Computed values

r²SCAN gives Pd6AlSb (P4/mmm) a stiffness matrix element C11 of 237 GPa, a stiffness matrix element C12 of 142 GPa, a stiffness matrix element C13 of 142 GPa, a stiffness matrix element C33 of 232 GPa, a stiffness matrix element C44 of 77.6 GPa and a stiffness matrix element C66 of 76.4 GPa.

r²SCAN shifted to the HSE06 gap gives B₁₂SnSr (Fm3̄m) a direct absorption coefficient at 589 nm of 0.024 per μm and a theoretical maximum power conversion efficiency of a 0.5 μm thick solar cell from direct absorption of 3.3 %.

r²SCAN shifted to the HSE06 gap gives O₅PbTlV (C2/c) a refractive index n at 589 nm for polarisation normal to (100) of 2.21, a nc(589 nm) of 2.32 and a real part of the refractive index for E ∥ b at 589 nm of 2.39.

r²SCAN + SOC gives mobile electrons in AlInTe₂ (I4/mcm) (remark: The undoped crystal's own electrons and holes change the coefficient by 10 μV/K or more up to 10¹⁹ per cm³ at 300 K, up to 10¹⁹ at 600 K and up to 10²⁰ at 900 K, and the second set's often at heavier doping and lower temperature too. Those values, of which some even have their sign reversed, hang on the gap, and on giving electrons and holes the same relaxation time. r2SCAN usually makes a gap too narrow. HSE06 gives these bands a gap of 0.18 eV) a maximum power factor divided by relaxation time at 300 K of 3.7 ×10¹⁰ W/(m K² s), a maximum power factor divided by relaxation time at 600 K of 12 ×10¹⁰ W/(m K² s) and a maximum power factor divided by relaxation time at 900 K of 22 ×10¹⁰ W/(m K² s).